compound, space group, method, result
tetragonal ordered AlP0.2As0.8, "I-4m2, #119", DFT-PBE, unit cell volume (20 atoms) 459.6 Å³
Mo4BeB3, Pmm2, DFT (r2SCAN), volume of the conventional unit cell 84.32 Å³; number of formula units Z 1; volume per atom 10.54 Å³
cubic Be3HgS4, "P-43m, #215", PET-MAD-S 1.6 (machine-learned potential), unit cell volume (8 atoms) 136.3 Å³
InAlP2, Pmn21, PET-OMAD-S (machine-learned potential), conventional cell volume 181.9 Å³; number of atoms in the cell 8; volume per atom 22.74 Å³
tetragonal Ca2ScTaO6, "P4/mmm, #123", LAK, cell volume 131.5 Å³; number of atoms in the cell 10
monoclinic ordered PbSnS1.5Se0.5, "Cm, #8", N12, cell volume (16 atoms) 416.2 Å³
hexagonal YCuAs, "P63/mmc, #194", DFT (LDA), unit-cell volume (6 atoms) 107.0 Å³
cubic ZnCd3S4, "P-43m, #215", DFT-PBE, cell volume V 194.6 Å³; number of formula units Z 1
cubic Co7Ge, "Fm-3m, #225", MS-B86bl, unit cell volume (32 atoms) 357.9 Å³
tetragonal Rh4In3Al, "P4/mmm, #123", DFT (r2SCAN), cell volume 125.2 Å³; number of formula units Z 1
orthorhombic MgCd2O3, "Cmc21, #36", DFT (r2SCAN), volume of the unit cell 349.0 Å³; number of atoms in the cell 24; volume per atom 14.54 Å³
monoclinic Ta4VC5, "C2/m, #12", DFT (r2SCAN), cell volume (20 atoms) 216.3 Å³
tetragonal Nb3W2, "I4/mmm, #139", rMS-RPBEl, unit-cell volume (Z = 2) 168.9 Å³
trigonal LiAgAl, "P3m1, #156", DFT (r2SCAN), unit cell volume 92.70 Å³; number of formula units Z 2
orthorhombic PbIn2S4, "Pnma, #62", r2SCAN+rVV10, unit-cell volume 621.6 Å³; number of formula units Z 4
NbWS3Te, P3m1, rVV10, cell volume V 126.3 Å³; number of formula units Z 1
orthorhombic TaRhP, "Pnma, #62", DFT (r2SCAN), cell volume V 168.8 Å³; number of atoms in the cell 12; volume per atom 14.06 Å³
monoclinic In3Li5O4, "C2/m, #12", DFT-PBE, conventional cell volume (24 atoms) 339.8 Å³; volume per atom 14.16 Å³
monoclinic K2AcScSe4, "P2/m, #10", DFT (r2SCAN), volume of the conventional unit cell 244.5 Å³; number of formula units Z 1
tetragonal BaCuCoAs2, "I-4m2, #119", PET-OMat-S (machine-learned potential), unit cell volume 207.9 Å³; number of formula units Z 2
orthorhombic TaAu, "Cmcm, #63", EAM (force field), unit-cell volume (8 atoms) 147.8 Å³; volume per atom 18.47 Å³
monoclinic Ca4SnO5, "P21/c, #14", DFT (r2SCAN), conventional cell volume (Z = 8) 1242 Å³; volume per atom 15.52 Å³
orthorhombic K3SbS4, -, rev-vdW-DF2, unit cell volume 914.2 Å³; number of atoms in the cell 32
orthorhombic NaGaH4, "Cmcm, #63", r2SCAN+D3(BJ), volume of the unit cell 301.0 Å³; number of formula units Z 4
monoclinic NiMn2Te3, "P21/m, #11", r2SCAN+rVV10, conventional cell volume 294.8 Å³; number of formula units Z 2
kieserite (MgSO4·H2O), -, r2SCAN+rVV10, volume of the conventional unit cell (36 atoms) 348.8 Å³
trigonal BaNb2O6, "P-3, #147", hybrid DFT (HSE06), unit cell volume (9 atoms) 140.7 Å³; volume per atom 15.63 Å³
SrGaSiH, P3m1, hybrid DFT (HSE06), cell volume V (Z = 1) 75.08 Å³
rhombohedral K3Ag3Bi2, "R-3m, #166", r2SCAN+rVV10, unit cell volume (hexagonal axes) 744.2 Å³; number of formula units Z 3
tetragonal TiSiS4, "I41/amd, #141", DFT-PBEsol, volume of the unit cell (24 atoms) 451.8 Å³
NdScO3, Pnma, vdW-DF2, unit cell volume (20 atoms) 276.0 Å³; volume per atom 13.80 Å³
Cs2SrSn2S4, C2/m, hybrid DFT (HSE06), unit-cell volume (18 atoms) 591.9 Å³